Calculated properties

GLLB-SC predicts that monoclinic Mg2ZnHgSSe3 (Pm) (P = 2 GPa) has a calculated energy band gap of 1.96 eV.
DD-RSH-CAM+SOC gives orthorhombic BiSbIn2O6 (Pmn2_1) (uniaxially strained by +2% along [001], zero transverse strain) a calculated energy band gap of 3.42 eV.
HSEsol predicts that TaOsSb (F-43m) has a calculated energy band gap of 1.20 eV.
PBE0 gives BaSr3Zr4O12 (P-42m) (+1% biaxial strain in the (001) plane) a calculated energy band gap of 5.76 eV.
DFT (LDA) gives hexagonal Co3N (tricobalt nitride) (P6_322) (ferromagnetic) a calculated energy band gap of 0.00 eV.
DFT-r2SCAN predicts that tetragonal HfTiPd (P4/mmm) has a calculated energy band gap of 0.00 eV.
DFT-HSE06 gives a trigonal RbK3Na2As2(11-20) slab (P3m1) (8.0 Å slab) a calculated energy band gap of 0.32 eV.
DFT-HSE06 gives a monoclinic Rb2TiBr4I2(010) slab (C2/m) (3.7 Å slab) a calculated energy band gap of 2.51 eV.
G0W0 with spin-orbit coupling predicts that cubic Ca3BiI3 (Pm-3m) has a calculated energy band gap of 2.39 eV.
HISS gives tetragonal CaCo2SiSn (I4mm) a calculated energy band gap of 0.00 eV.
DFT-PBEsol gives orthorhombic Sr6Mg3ZnCu2 (Cmmm) a calculated energy band gap of 0.00 eV.
DFT-HSE06 gives triclinic C7H4N3OTl (P-1) a calculated energy band gap of 2.90 eV.
DFT-HSE06 predicts that LiAgTe (F-43m) has a calculated energy band gap of 1.64 eV.
DFT-HSE06 gives Pb3Cl4Br2 (P-3m1) a calculated energy band gap of 3.94 eV.
MS0 gives rhombohedral TaWCo9Cu (R3m) a calculated energy band gap of 0.00 eV.
DFT-PBEsol predicts that monoclinic WZr3Si3Ge (Pm) (keeping the WTi3Si3Ge lattice) has a calculated energy band gap of 0.00 eV.